crystal	space group	method	remark	formation energy [eV/atom]
HfZr2C2	R-3m, No. 166	LAK	doubtful: it includes the strain energy of another functional's geometry	-0.85
LaPtGe2Si	I4mm	GGA-PBEsol	-	-0.84
Pr5Sn3	I4/mcm, No. 140	r²SCAN	-	-0.81
Cs2LiIrF6	Fm-3m	r²SCAN	-	-2.52